At the r2SCAN+D3(BJ) level, Al$_{4}$N$_{3}$As [P3m1] (remark: doubtful: the cell may not be fully relaxed) shows a unit-cell volume (16 atoms) of 307.0 Å³.

At the PBEsol level, HfV$_{2}$C$_{3}$ [Immm] shows a unit cell volume (Z = 2) of 120.0 Å³.

According to PET-OMAD-S (machine-learned potential), ordered GeTe$_{0.25}$Se$_{0.75}$ [R3m] has a unit cell volume (hexagonal axes, 24 atoms) of 564.1 Å³.

According to HSE06, Ti$_{4}$TaWAl$_{6}$ [C2/m] has a unit-cell volume of 380.4 Å³ and a number of formula units Z of 2.